[r2SCAN+U] cubic SrNi₃Ti₄O₁₂ (strontium nickel titanium oxide) (Im3̄): ηQ(Ti) = 0.00, Ti quadrupolar coupling constant CQ (absolute value) = 0.599 MHz, highest Ti NQR frequency = 0.128 MHz, Vzz(O) = -2.35 ×10²¹ V/m², ηQ(O) = 0.35, O quadrupolar coupling constant CQ (absolute value) = 1.45 MHz
[DFT (r2SCAN)] orthorhombic Hf-Zr-Ir-In compound Hf₂ZrIr₂In₃ (Amm2): ηQ(Hf) = 0.28, Vzz(Zr) = 10.6 ×10²¹ V/m², ηQ(Zr) = 0.28
[DFT (r2SCAN)] PbFCl-type BaHCl: ηQ(Cl) = 0.00, Cl quadrupolar coupling constant CQ (absolute value) = 1.90 MHz, highest Cl NQR frequency = 0.951 MHz
[DFT (r2SCAN)] cubic Rb₄CaZn₃F₁₂ (rubidium calcium zinc fluoride) (Im3̄m): ηQ(Zn) = 0.00, Zn quadrupolar coupling constant CQ (absolute value) = 9.60 MHz, highest Zn NQR frequency = 2.88 MHz